{"compound": "C10H8CaO11Zn", "space_group": "P2/c", "method": "r²SCAN+rVV10", "gap slope with pressure [meV/GPa]": -21.9, "computed gap slope with log volume [eV]": 0.86, "computed least direct gap slope with log volume [eV]": 0.79, "hydrostatic bulk modulus [GPa]": 39.0}
{"compound": "TiSi on Si(001), with segregated B", "method": "DFT-r2SCAN", "interface energy [J/m²]": 1.55}
{"compound": "Sn4HgPt2", "space_group": "R-3m", "method": "DFT-r2SCAN", "formation energy [eV per atom]": -0.3}
{"compound": "WLu2O6", "space_group": "P212121", "method": "DFT-r2SCAN", "formation energy [eV per atom]": -3.3}
{"compound": "La6Sb5As", "space_group": "C2/m", "method": "r²SCAN+rVV10", "mean Bader charge (La) [e]": 1.61, "mean Bader charge (Sb) [e]": -1.59, "mean Bader charge (As) [e]": -1.71}
{"compound": "Hf8FeTe6", "space_group": "Pmmn", "method": "DFT-r2SCAN", "net magnetic moment [μB per atom]": 0.0}
{"compound": "La3Pt2Sn4", "space_group": "C2/m", "method": "DFT-r2SCAN", "mean interband ε2 from 800 to 2500 nm": 27}
{"compound": "PtNb3Ta6", "space_group": "P21/m", "method": "DFT-r2SCAN", "electrons per atom (filled shells, Ta 5d)": 4.0, "band centre from the Fermi level (filled shells, Ta 5d) [eV]": -1.86, "electrons per atom (filled shells, Nb 4d)": 4.3, "band centre from the Fermi level (filled shells, Nb 4d) [eV]": -1.78, "electrons per atom (filled shells, Pt 5d)": 8.7, "band centre from the Fermi level (filled shells, Pt 5d) [eV]": -4.36}
{"compound": "trigonal GeSb2Te4", "system": "121Sb Mössbauer spectrum", "method": "r²SCAN+rVV10", "isomer shift against InSb (Sb) [mm/s]": -6.03}
{"compound": "Al3Pd2Ca", "space_group": "Cmcm", "method": "DFT-r2SCAN", "resistivity times mean free path along worst axis [×10⁻¹⁶ Ω m²]": 20.1}
{"compound": "Al4Co5Cr", "space_group": "P4/mmm", "method": "DFT-r2SCAN", "colour CIELAB (L*)": 75, "colour CIELAB (a*)": -1, "colour CIELAB (b*)": -1, "colour CIELAB (C*)": 1}
{"compound": "orthorhombic Pd7Se4(100)/triclinic HfZrO4(001) [baddeleyite (001)] interface", "method": "r²SCAN+rVV10 with HSE06 band edges", "remark": "this method failed a lab check: a barrier's change between two metals on one substrate", "electron barrier [eV]": 1.99, "hole barrier [eV]": 3.38}
{"compound": "RhNiSi", "space_group": "P4/nmm", "method": "DFT-r2SCAN", "reflectance (450 nm) [%]": 46, "reflectance (550 nm) [%]": 47, "reflectance (633 nm) [%]": 46, "reflectance (650 nm) [%]": 46}
{"compound": "(001) Ba4MgC4N8F2 surface", "space_group": "P21/c", "system": "N termination above C, BaN (out of BaN2) and BaN2 and, on the other side, N (out of BaN2) termination above C, BaN and MgF2", "method": "DFT-r2SCAN", "mean surface energy [J/m²]": 0.70, "filled surface states above valence top [eV]": 0.50, "empty surface states below conduction bottom [eV]": 0.30, "mean tensile surface stress averaged over directions [N/m]": 0.2}
{"compound": "GdTeCl", "space_group": "P4/nmm", "method": "r²SCAN+rVV10", "mean spins with what they induce (Gd) [μB]": 7}
{"compound": "AgRhBa2N", "space_group": "P4/mmm", "method": "r²SCAN+rVV10", "shear modulus [GPa]": 29.9, "Young's modulus [GPa]": 77.5, "Poisson ratio": 0.30, "density [g/cm³]": 6.68, "hydrostatic bulk modulus [GPa]": 58.5, "universal anisotropy index": 2.5}